r2SCAN+rVV10 with HSE06 band edges run on HfO2(010) (Pbca) deposited on cubic Cs2TeCl6(100) finished: valence band offset (HfO2 relative to Cs2TeCl6) = 0.05 eV, conduction band offset (HfO2 relative to Cs2TeCl6) = 2.87 eV
r2SCAN+rVV10 with HSE06 band edges run on Fm-3m K2S(110) on Fm-3m MgO(100) finished: valence band offset (K2S relative to MgO) = 1.21 eV, conduction band offset (K2S relative to MgO) = -2.13 eV
r2SCAN+rVV10 with HSE06 band edges run on tetragonal ZnGeP2(110) deposited on cubic AlP(110) (remark: not checked against measurements) finished: valence band offset (ZnGeP2 relative to AlP) = 0.73 eV, conduction band offset (ZnGeP2 relative to AlP) = 0.34 eV
r2SCAN+rVV10 with HSE06 band edges run on SiO2(001) (P4_32_12) deposited on monoclinic ScNbO4(110) finished: valence band offset (SiO2 relative to ScNbO4) = -0.781 eV, conduction band offset (SiO2 relative to ScNbO4) = 1.67 eV
r2SCAN+rVV10 with HSE06 band edges run on rhombohedral MgAl2Se4(0001) deposited on orthorhombic Ca3GeO(110) finished: valence band offset (MgAl2Se4 relative to Ca3GeO) = -1.86 eV, conduction band offset (MgAl2Se4 relative to Ca3GeO) = -0.51 eV
r2SCAN+rVV10 with HSE06 band edges run on cubic La2Hf2O7(110) deposited on anosovite-type Ta3N5(001) finished: valence band offset (La2Hf2O7 relative to Ta3N5) = -1.34 eV, conduction band offset (La2Hf2O7 relative to Ta3N5) = 2.33 eV
r2SCAN+rVV10 with HSE06 band edges run on cubic BeS(110) deposited on cubic Ge(110) finished: valence band offset (BeS relative to Ge) = -2.54 eV, conduction band offset (BeS relative to Ge) = 0.871 eV
r2SCAN+rVV10 with HSE06 band edges run on Pm-3m K3OI(110) on I-42d CuAlS2(110) finished: valence band offset (K3OI relative to CuAlS2) = 2.03 eV, conduction band offset (K3OI relative to CuAlS2) = 1.25 eV
r2SCAN+rVV10 with HSE06 band edges run on cubic KMgF3(100) deposited on orthorhombic PbBi2S4(001) finished: valence band offset (KMgF3 relative to PbBi2S4) = -3.55 eV, conduction band offset (KMgF3 relative to PbBi2S4) = 4.96 eV
r2SCAN+rVV10 with HSE06 band edges run on cubic perovskite KMgH3(110) deposited on cubic RuSi(110) finished: valence band offset (KMgH3 relative to RuSi) = -1.78 eV, conduction band offset (KMgH3 relative to RuSi) = 1.14 eV
r2SCAN+rVV10 with HSE06 band edges run on P4/nmm PrSF(001) on Pbca PdS2(001) (remark: 4f levels left out) finished: valence band offset (PrSF relative to PdS2) = -1.30 eV, conduction band offset (PrSF relative to PdS2) = -0.13 eV
HSE06 run on tetragonal ZnSnAs2(110) deposited on tetragonal ZnGeAs2(110) (remark: not checked against measurements) finished: valence band offset (ZnSnAs2 relative to ZnGeAs2) = 0.02 eV, conduction band offset (ZnSnAs2 relative to ZnGeAs2) = -0.37 eV
r2SCAN+rVV10 with HSE06 band edges run on rhombohedral RbTbSe2(0001) deposited on InSe(0001) (P6_3/mmc) (remark: 4f levels left out) finished: valence band offset (RbTbSe2 relative to InSe) = 1.32 eV, conduction band offset (RbTbSe2 relative to InSe) = 2.73 eV
r2SCAN+rVV10 with HSE06 band edges run on rhombohedral GeSb2Te4(0001) deposited on ilmenite-type CaSnO3(0001) finished: valence band offset (GeSb2Te4 relative to CaSnO3) = 1.95 eV, conduction band offset (GeSb2Te4 relative to CaSnO3) = -2.63 eV
r2SCAN+rVV10 with HSE06 band edges run on trigonal Ac2O3(0001) deposited on SiO2(110) (I-42d), lattice match 2 finished: valence band offset (Ac2O3 relative to SiO2) = 3.25 eV, conduction band offset (Ac2O3 relative to SiO2) = 0.304 eV
r2SCAN+rVV10 with HSE06 band edges run on cubic perovskite RbCaF3(110) deposited on orthorhombic Au2O3(010) finished: valence band offset (RbCaF3 relative to Au2O3) = -3.06 eV, conduction band offset (RbCaF3 relative to Au2O3) = 3.16 eV